When B$_{59}$N$_{41}$ glass (ρ = 3.486 g/cm³) is calculated with r²SCAN+rVV10 (remark: a learned potential made the glass; the glass is under strong stress), the ion-clamped dielectric constant is 7.13 and the ε$_s$ is 11.4.
When KEuBr3 [R-3] is calculated with r²SCAN+rVV10, the ΔE$_{hull}$ is 53 meV atom⁻¹, the energy of cohesion is 3.71 eV per atom and the density ρ is 3.81 g/cm^3.
When the (010) face of Sr$_2$Cu$_2$HfSe$_5$ [C2/m] (t$_{film}$ = 8.0 Å) is calculated with optPBE-vdW (remark: doubtful: it includes the strain energy of another functional's geometry), the γ$_{surf}$ is 0.6 J/m².
We ran HSE06 on SrMgScPt$_2$ [I$\bar{4}$m2] and found that its lowest ω$_{opt}$(Γ) (< 0 if imaginary) is 89.53 cm^-1.
We ran r2SCAN on CdZnGe$_2$As$_4$ [I$\bar{4}$] and found that its rms vibrational amplitude of arsenic in the c direction at 298 K is 0.096 Å and its u$_{rms}$ of As perpendicular to c at 298 K is 0.094 Å.
We ran r²SCAN with HSE06 band edges on C on N's site in LiBeN [P21/c] (in the growth that favours it most) and found that its defect formation energy of the 0 charge state for E$_F$ at the valence band edge is 1.88 eV and its defect formation energy of the -1 charge state for E$_F$ at the valence band edge is 3.95 eV.
We ran r²SCAN+rVV10 on BaSrMgAsP [Cmc2$_1$] (remark: without LO-TO splitting) and found that its top zone-centre optical mode is 283 cm^-1.
When a random substitutional alloy of Rh$_{0.5}$Ga$_{1.5}$O$_3$ [R$\bar{3}$c] is calculated with r2SCAN, the mixing energy is 17.5 meV atom⁻¹, the alloy interaction parameter is 0.234 eV per shared site, the density ρ is 6.84 g/cm^3 and the relative volume of mixing ΔV$_{mix}$/V$_{Vegard}$ is 0.4 %.